Calculated properties

Formula, Space group, Functional, Remark, Result, measured
La4Al6O15 (lanthanum aluminum oxide), C2/c, r²SCAN, -, energy above the ground-state hull 113 meV atom⁻¹; cohesion energy 6.64 eV per atom; ρ 4.71 g/cm3, -
TaVO4 (tantalum vanadium oxide), C2/m, r²SCAN+U, -, energy above the ground-state hull 19 meV atom⁻¹; ρ 6.40 g/cm3; formation energy with SOC -2.937 eV per atom, -
YCl3, P-31c, r²SCAN+rVV10, -, energy above the ground-state hull 29 meV atom⁻¹; cohesion energy 4.75 eV per atom; ρ 2.71 g/cm3, "YCl3 (C2/m): cohesive energy = 4.64 eV per atom (heats of formation), density = 2.67 g/cm³"
RbK2CdBr5 (rubidium potassium cadmium bromide), I4/mcm, r²SCAN+rVV10, -, energy above the ground-state hull 32 meV atom⁻¹; cohesion energy 2.93 eV per atom; ρ 3.78 g/cm3, -
BaMnCO3F2, P6_3/m, r²SCAN+U, -, energy above the ground-state hull 7 meV atom⁻¹; ρ 4.67 g/cm3, -
AgAlS2 (silver aluminum sulfide), Pna2_1, r²SCAN, -, energy above the ground-state hull 0.0 meV atom⁻¹; cohesion energy 4.00 eV per atom; ρ 3.88 g/cm3, "AgAlS2 (chalcopyrite, I-42d): density = 3.94 g/cm³"
MgCN2, Pnma, r²SCAN, -, energy above the ground-state hull 30 meV atom⁻¹; cohesion energy 5.45 eV per atom; ρ 2.53 g/cm3, -
C30H26N4S4, P-1, r²SCAN+rVV10, -, energy above the ground-state hull 204 meV atom⁻¹; cohesion energy 5.03 eV per atom; ρ 1.51 g/cm3, -
Tl2ErF5 (thallium erbium fluoride), Immm, r²SCAN, 4f levels left out, energy above the ground-state hull 48 meV atom⁻¹; ρ 6.97 g/cm3; formation energy with SOC -3.135 eV per atom, -
TlAuBr6 (thallium gold bromide), P-1, r²SCAN+rVV10, -, energy above the ground-state hull 33 meV atom⁻¹; cohesion energy 2.22 eV per atom; ρ 5.74 g/cm3; formation energy with SOC -0.335 eV per atom, -
Ba2MgThS5 (barium magnesium thorium sulfide), Cmc2_1, r²SCAN+rVV10, -, energy above the ground-state hull 43 meV atom⁻¹; cohesion energy 5.35 eV per atom; ρ 4.75 g/cm3; formation energy with SOC -2.243 eV per atom, -
Lu4Al2O9, P21/c, r²SCAN, -, energy above the ground-state hull 41 meV atom⁻¹; cohesion energy 7.00 eV per atom; ρ 7.70 g/cm3, -
C18H20N2Se2, P-1, r²SCAN+rVV10, -, energy above the ground-state hull 190 meV atom⁻¹; cohesion energy 4.77 eV per atom; ρ 1.75 g/cm3, -
CsFePO4·6H2O, P1, r²SCAN+U, -, energy above the ground-state hull 0.0 meV atom⁻¹; ρ 2.57 g/cm3, -
ZnAt2, P42/nmc, r²SCAN+rVV10, -, energy above the ground-state hull 0.0 meV atom⁻¹; ρ 6.94 g/cm3; formation energy with SOC -0.345 eV per atom, -
Ag2Pd(SO4)2, P-1, r²SCAN, -, energy above the ground-state hull 0.0 meV atom⁻¹; cohesion energy 3.99 eV per atom; ρ 4.62 g/cm3, -